TiIrGe in Pnma, element: Ge by a learned potential, harmonic, on a structure that the potential relaxed and DFT didn't → upper-to-lower edge frequency ratio of the lowest phonon band gap (machine-learning potential, 1 if no gap) 1, MLIP zero-point energy E$_{ZPE}$ 33.9 meV/atom, vibrational entropy at 298 K by a learned potential 95.1 J/(mol K), average vibrational frequency of Ge from a machine-learning potential 221 cm-1, 1D u$_{rms}$ (Ge, 298 K, ML potential) 0.069 angstrom
Nb3Mo in Fm-3m by PET-OMAD-S (machine-learned potential) → isotropically averaged linear thermal expansion coefficient (TEC) at 300 K 7.034 10⁻⁶/K, Grüneisen constant γ at 300 K 1.551, heat capacity C$_{p}$ at 300 K 95.84 J/(mol K), 298.15 K entropy 135.00 J/(mol K)
B$_{4}$Sb$_{3}$P in P$\bar{4}$3m by GGA-PBEsol → isotropically averaged linear thermal expansion coefficient (TEC) at 300 K 4.333 10⁻⁶/K, Grüneisen constant γ at 300 K 0.838, heat capacity C$_{p}$ at 300 K 143.44 J/(mol K), 298.15 K entropy 145.36 J/(mol K)
CaCu in Pm$\bar{3}$m by a learned potential, harmonic, at constant volume, on a structure that the potential relaxed and DFT didn't → harmonic heat capacity at 298 K by a learned potential 48.2 J/(mol K)
LuAuSi in P$\bar{6}$m2 by r2SCAN, harmonic → r2SCAN first phonon gap ω$_{top}$/ω$_{bottom}$ (no gap = 1) 1.22, zero-point vibrational energy (ZPVE) from the r2SCAN meta-GGA 28.9 meV/atom, vib. entropy (298 K, r2SCAN) 114.3 J/(mol K)
rutile TiO2 in P42/mnm by r2SCAN+U, harmonic, at constant volume → vibrational heat capacity C$_{v}$ at 298 K from r2SCAN+U harmonic phonons 55.8 J/(mol K) [measured: heat capacity = 56.7 J/(mol K) (rutile)]
KAg$_{3}$S$_{2}$ in P$\bar{3}$m1, element: K by a learned potential, harmonic, on a structure that the potential relaxed and DFT didn't → upper-to-lower edge frequency ratio of the lowest phonon band gap (machine-learning potential, 1 if no gap) 1.46, MLIP zero-point energy E$_{ZPE}$ 26.5 meV/atom, vibrational entropy at 298 K by a learned potential 255.6 J/(mol K), average vibrational frequency of K from a machine-learning potential 75 cm-1, 1D u$_{rms}$ (K, 298 K, ML potential) 0.206 angstrom
Na$_{3}$YCu$_{2}$Se$_{4}$ in P2$_{1}$/m by a learned potential, harmonic, on a structure that the potential relaxed and DFT didn't → upper-to-lower edge frequency ratio of the lowest phonon band gap (machine-learning potential, 1 if no gap) 1, MLIP zero-point energy E$_{ZPE}$ 25.5 meV/atom, vibrational entropy at 298 K by a learned potential 383 J/(mol K)